Within r2SCAN meta-GGA, Cu2La2Ge3 [Cmcm] is found to have a field gradient Vzz (Cu) of -1.35 ×10²¹ V/m², a field gradient's asymmetry (Cu) of 0.25, a quadrupole coupling size (Cu) of 7.20 MHz and a highest NQR line (Cu) of 3.64 MHz.

Within r²SCAN+rVV10, SnGa4Sb2Se [I-42m] (evaluated at temperature T = 300 K) is found to have a frequency below which heat is carried (50%) of 35 cm-1 and a frequency below which heat is carried (90%) of 81 cm-1.